Calculated properties

1. Zr2Cu2GaAl [P-6m2]: DFT (PBEsol) unit cell volume 97.67 Å³, number of formula units Z 1, volume per atom 16.28 Å³
2. TaNbAsP [Imm2]: SevenNet-l3i5 (machine-learned potential) unit-cell volume (8 atoms) 136.2 Å³